Simulation summary

Q: What does MACE-MPA-0 (machine-learned potential) give for monoclinic Ag2Ca4IrRh3 (space group Cm)?
A: The cell volume (20 atoms) is 438.3 Å³ and the volume per atom is 21.91 Å³.

Q: What does DFT-PBEsol give for L12 Al3Tm?
A: The cell volume is 73.16 Å³ and the number of atoms in the cell is 4.

Q: What does DFT (r2SCAN) give for La2CuRhO6 (space group P21/m)?
A: The cell volume (Z = 4) is 486.8 Å³.

Q: What does DFT (r2SCAN) give for La2IrSn3 (space group Cm)?
A: The cell volume is 318.4 Å³ and the number of formula units Z is 2.